Computed values

DFT (r2SCAN) gives SmCoIn$_5$ [P4/mmm] (remark: 4f moments left out) a total spin moment per formula unit of 0.00 μB. r2SCAN+rVV10 gives Ga$_3$Ge$_3$Mo$_2$Te$_7$ [P312] a net magnetisation per formula unit of 0.00 μ_B. DFT (PBE) predicts that CsCu$_3$Se$_2$ [P-3m1] has a total spin moment of 0.00 μB per formula unit. DFT-LDA gives Ta$_2$Ge [Pnma] a magnetic moment of 0.00 μB per formula unit. r2SCAN+U predicts that RbNaNpBr$_6$ [P-31c] has a total magnetic moment per formula unit of 3.00 μB. r2SCAN+rVV10 predicts that InAlI$_4$ [I4$_1$/a] has a total magnetic moment of 0.00 μB per formula unit. r2SCAN+rVV10 predicts that La2SbO5 [Pnma] has a total spin moment per formula unit of 0.00 μB. DFT (r2SCAN) predicts that Cs$_3$TcF$_7$ [P4/mbm] has a total spin moment per formula unit of 3.00 μB. r2SCAN+rVV10 predicts that InSCl [R3m] has a magnetic moment of 0.00 μB/formula unit. DFT (r2SCAN) predicts that CsCl-type RhSi has a magnetic moment of 0.00 μB/formula unit. DFT (r2SCAN) predicts that Mg$_3$Sc$_2$Si$_3$O$_{12}$ [Ia-3d] has a total spin moment of 0.00 μB/formula unit. DFT (r2SCAN) gives Zr$_2$MoTc$_3$ [Cmcm] a magnetic moment of 0.00 μB/formula unit. DFT (r2SCAN) predicts that FeRhSb [F-43m] has a total magnetic moment per formula unit of 4.0 μB. DFT (r2SCAN) gives YIn$_3$S$_6$ [R3] a magnetic moment of 0.00 μB/formula unit. AM05 predicts that Pt$_5$Ni [Amm2] (remark: another spin order may be lower) has a net magnetic moment of 2.00 μB/formula unit. r2SCAN+rVV10 predicts that GdAgBi2 [P4/nmm] has a net magnetic moment of 0.00 μB/formula unit.